Q: What does r2SCAN+U give for Br₄FeLi₂ (No. 65)?
A: The vib. entropy (50 K) is 37.8 J/(mol K), the vib. entropy (100 K) is 105.7 J/(mol K), the vib. entropy (200 K) is 206.5 J/(mol K), the vib. entropy (298 K) is 271.6 J/(mol K), the vib. entropy (600 K) is 390.6 J/(mol K) and the vib. entropy (1000 K) is 479.5 J/(mol K).

Task: estimate the PBEsol+DMFT result for AgAl₂Co₂ (No. 139).
Answer: γ 35.425 mJ/(mol K²)

Q: What does r²SCAN give for AlCuV₂ (No. 139)?
A: The distance to the convex hull is 13 meV atom⁻¹, the cohesive energy of the solid is 4.45 eV/atom, the DOS at EF is 0.50 per eV per atom, the bare electronic specific heat coefficient γ is 4.72 mJ/(mol K²) and the D_calc is 5.95 g cm⁻³.

Task: estimate the PBEsol+DMFT result for Co₃Cr₂Cu (No. 123).
Answer: γ 26.910 mJ/(mol K²)

Q: What does r²SCAN give for Ti2PdSn (P4/mmm)?
A: The distance to the convex hull is 16 meV atom⁻¹, the cohesive energy of the solid is 4.69 eV/atom, the DOS at EF is 0.56 per eV per atom, the bare electronic specific heat coefficient γ is 5.28 mJ/(mol K²), the D_calc is 7.71 g cm⁻³ and the ΔHf (incl. SOC) is -0.511 eV/atom.

Task: estimate the r2SCAN+rVV10 result for a-Se₀.₅₅Te₀.₂₂In₀.₁₆As₀.₀₇ (remark: a learned potential made the glass).
Answer: S_vib(300 K) 5.40 k_B per atom and zero-point vibrational energy 22.2 meV atom⁻¹

Q: What does r²SCAN give for co-substituted AuSn₄ (Ag on 2/4 Au sites, In on 2/16 Sn sites)?
A: The relative volume change upon formation from the pure elements is 0.08 %, the enthalpy of formation is -0.0266 eV/atom and the formation energy relative to competing phases is 0.0477 eV/atom.

Q: What does PBEsol+DMFT give for Hf₂Mn₃Nb (No. 166)?
A: The γ is 52.692 mJ/(mol K²).

Q: What does r²SCAN give for Al₂LiPt (No. 225)?
A: The distance to the convex hull is 0.0 meV atom⁻¹, the cohesive energy of the solid is 4.50 eV/atom, the DOS at EF is 0.23 per eV per atom, the bare electronic specific heat coefficient γ is 2.20 mJ/(mol K²), the D_calc is 7.69 g cm⁻³ and the ΔHf (incl. SOC) is -0.884 eV/atom.

Task: estimate the PBEsol+DMFT result for C₂PSV₄ (No. 187).
Answer: γ 12.384 mJ/(mol K²)

Q: What does PBEsol+DMFT give for Ba₆C₈CoFe (No. 2)?
A: The γ is 63.44 mJ/(mol K²).

Task: estimate the PBEsol+DMFT result for CoCuLaP₂ (No. 119).
Answer: γ 5.930 mJ/(mol K²)

Q: What does PBEsol+DMFT give for the (001) surface of SrNi2In2 (C2/m) (9.6 Å film)?
A: The γ is 12.060 mJ/(mol K²).

Q: What does r²SCAN give for YRu2Si2 (I4/mmm)?
A: The heat capacity at constant volume (50 K) is 21.5 J/(mol K), the heat capacity at constant volume (100 K) is 57.5 J/(mol K), the heat capacity at constant volume (200 K) is 95.5 J/(mol K), the heat capacity at constant volume (298 K) is 109.5 J/(mol K), the heat capacity at constant volume (600 K) is 120.5 J/(mol K) and the heat capacity at constant volume (1000 K) is 123.0 J/(mol K).

Task: estimate the PBEsol+DMFT result for the (001) surface of NbNi2 (I4/mmm) (15.6 Å film).
Answer: γ 4.476 mJ/(mol K²)

Task: estimate the r2SCAN+rVV10 result for Cd3SeS2 (Fdd2).
Answer: vib. entropy (50 K) 43.8 J/(mol K), vib. entropy (100 K) 97.2 J/(mol K), vib. entropy (200 K) 177.6 J/(mol K), vib. entropy (298 K) 231.6 J/(mol K), vib. entropy (600 K) 333.0 J/(mol K) and vib. entropy (1000 K) 408.6 J/(mol K)

Q: What does r²SCAN give for Al₂O₇Rb₂Sb₂ (No. 164)?
A: The heat capacity at constant volume (50 K) is 73 J/(mol K), the heat capacity at constant volume (100 K) is 134 J/(mol K), the heat capacity at constant volume (200 K) is 204 J/(mol K), the heat capacity at constant volume (298 K) is 247 J/(mol K), the heat capacity at constant volume (600 K) is 298 J/(mol K) and the heat capacity at constant volume (1000 K) is 313 J/(mol K).

Q: What does r2SCAN+rVV10 give for MnRhSb₆ (No. 12)?
A: The distance to the convex hull is 42 meV atom⁻¹, the cohesive energy of the solid is 3.49 eV/atom, the DOS at EF is 0.31 per eV per atom, the bare electronic specific heat coefficient γ is 5.76 mJ/(mol K²), the D_calc is 7.19 g cm⁻³ and the ΔHf (incl. SOC) is -0.233 eV/atom.

Q: What does r²SCAN give for Sc4ZrNi5 (P4/mmm)?
A: The distance to the convex hull is 28 meV atom⁻¹, the cohesive energy of the solid is 4.94 eV/atom, the DOS at EF is 0.73 per eV per atom, the bare electronic specific heat coefficient γ is 17.2 mJ/(mol K²) and the D_calc is 5.93 g cm⁻³.

Q: What does r²SCAN give for CoSiV (No. 216)?
A: The heat capacity at constant volume (50 K) is 4.2 J/(mol K), the heat capacity at constant volume (100 K) is 23.1 J/(mol K), the heat capacity at constant volume (200 K) is 51.9 J/(mol K), the heat capacity at constant volume (298 K) is 63.0 J/(mol K), the heat capacity at constant volume (600 K) is 71.7 J/(mol K) and the heat capacity at constant volume (1000 K) is 73.5 J/(mol K).

Q: What does r²SCAN give for Y3Cu (P4/mmm)?
A: The distance to the convex hull is 59 meV atom⁻¹, the cohesive energy of the solid is 4.13 eV/atom, the DOS at EF is 0.92 per eV per atom, the bare electronic specific heat coefficient γ is 8.72 mJ/(mol K²) and the D_calc is 5.02 g cm⁻³.

Task: estimate the PBEsol+DMFT result for NbS₄Te₂W₂ (No. 8).
Answer: γ 8.397 mJ/(mol K²)

Q: What does PBEsol+DMFT give for CFe₂RuZn (No. 123) (+3.6% uniaxial deformation along [001])?
A: The γ is 93.15 mJ/(mol K²).

Q: What does r2SCAN+rVV10 give for CdCu₂GeSe₃Te (No. 8)?
A: The vib. entropy (50 K) is 52.0 J/(mol K), the vib. entropy (100 K) is 128.0 J/(mol K), the vib. entropy (200 K) is 241.6 J/(mol K), the vib. entropy (298 K) is 316.0 J/(mol K), the vib. entropy (600 K) is 452.0 J/(mol K) and the vib. entropy (1000 K) is 553.6 J/(mol K).

Task: estimate the PBEsol+DMFT result for the (010) surface of Ti3VC2N2 (C2/m) (4.5 Å film).
Answer: γ 9.904 mJ/(mol K²)

Task: estimate the r2SCAN, harmonic, at constant volume result for MgN₂Zn₂ (No. 164).
Answer: harmonic vibrational heat capacity at 298 K calculated with r2SCAN 102.0 J/(mol K)

Task: estimate the r2SCAN+rVV10 result for amorphous aluminum lanthanum oxynitride (Al₀.₆₇La₀.₃₃O₀.₇₈₂N₀.₄₇₉) (remark: a learned potential made the glass).
Answer: S_vib(300 K) 2.10 k_B per atom and zero-point vibrational energy 77.8 meV atom⁻¹

Q: What does PBEsol+DMFT give for CoMo₃ (No. 223)?
A: The γ is 21.676 mJ/(mol K²).

Task: estimate the PBEsol+DMFT result for CuSe₆Y₃ (No. 2).
Answer: γ 6.14 mJ/(mol K²)

Task: estimate the r²SCAN result for RhTa₃Ti₂ (No. 12).
Answer: distance to the convex hull 91 meV atom⁻¹, cohesive energy of the solid 6.69 eV/atom, DOS at EF 0.94 per eV per atom, bare electronic specific heat coefficient γ 13.32 mJ/(mol K²), D_calc 12.28 g cm⁻³ and ΔHf (incl. SOC) -0.252 eV/atom

Task: estimate the r²SCAN result for LaNi6As4 (P-6m2).
Answer: distance to the convex hull 115 meV atom⁻¹, cohesive energy of the solid 4.40 eV/atom, DOS at EF 0.46 per eV per atom, bare electronic specific heat coefficient γ 12.0 mJ/(mol K²) and D_calc 8.42 g cm⁻³

Task: estimate the r²SCAN result for C₂SV₄Zn (No. 187).
Answer: distance to the convex hull 90 meV atom⁻¹, cohesive energy of the solid 5.42 eV/atom, DOS at EF 0.72 per eV per atom, bare electronic specific heat coefficient γ 13.52 mJ/(mol K²) and D_calc 5.86 g cm⁻³